{"compound": "Au2 Ba1", "space_group": "P6/mmm", "method": "r²SCAN", "unit cell volume [Å³]": 84.72, "number of formula units Z": 1}
{"compound": "Ga4 La2 Mg1 Rh3", "space_group": "P-4m2", "method": "r²SCAN", "unit cell volume [Å³]": 195.8, "number of atoms in the cell": 10}
{"compound": "Ba4ZnAg2Al", "space_group": "C2", "method": "PBEsol", "volume of the conventional unit cell [Å³]": 1098, "number of atoms in the cell": 32, "volume per atom [Å³]": 34.31}
{"compound": "N2 P1 U2", "space_group": "I4/mmm", "method": "rVV10", "unit cell volume [Å³]": 169.3, "number of formula units Z": 2}
{"compound": "Mg1 S3 Se1 Zn3", "space_group": "P3m1", "method": "optB88-vdW+U", "unit-cell volume [Å³]": 167.7, "number of formula units Z": 1}
{"compound": "Bi2 O6 S1", "space_group": "C2/c", "method": "r2SCAN+rVV10", "unit cell volume [Å³]": 464.8, "number of atoms in the cell": 36}
{"compound": "Mn3Fe2Ni2", "space_group": "R3m", "method": "PBEsol", "volume of the unit cell (hexagonal axes, Z = 3) [Å³]": 214.0, "volume per atom [Å³]": 10.19}
{"compound": "Pb2SnCd2Te5", "space_group": "R3m", "method": "LDA", "volume of the conventional unit cell (hexagonal axes) [Å³]": 884.0, "number of formula units Z": 3, "volume per atom [Å³]": 29.47}
{"compound": "Lu2CuAl3", "space_group": "P3m1", "method": "SG4", "cell volume V (6 atoms) [Å³]": 113.6, "volume per atom [Å³]": 18.93}
{"compound": "K3ScV2O8", "space_group": "P-3m1", "method": "HSE06", "unit cell volume [Å³]": 215.7, "number of atoms in the cell": 14, "volume per atom [Å³]": 15.41}
{"compound": "Os3 V2", "space_group": "I4/mmm", "method": "AM05", "unit cell volume (10 atoms) [Å³]": 135.2}
{"compound": "Mo3 S4", "space_group": "R-3", "method": "non-SCC DFTB+LJ (tight binding)", "remark": "doubtful: it relaxed to a cell whose proportions differ from the given one's by over 8%", "unit cell volume (hexagonal axes) [Å³]": 906.9, "number of formula units Z": 6, "volume per atom [Å³]": 21.59}
{"compound": "Cs1 H2 I1", "space_group": "Pmmn", "method": "SevenNet-l3i5+D3(BJ) (machine-learned potential)", "unit-cell volume [Å³]": 237.9, "number of formula units Z": 2}
{"compound": "Ga4 In3 P3 Sb4", "space_group": "R3m", "method": "SevenNet-0+D3(BJ) (machine-learned potential)", "unit cell volume (hexagonal axes, Z = 3) [Å³]": 1143}
{"compound": "KTl2TaS4", "space_group": "I-42m", "method": "r2SCAN+rVV10", "volume of the unit cell (Z = 2) [Å³]": 448.5}
{"compound": "O6 Pu1 Tl2 Y1", "space_group": "Fm-3m", "method": "r²SCAN", "conventional cell volume [Å³]": 630.0, "number of atoms in the cell": 40}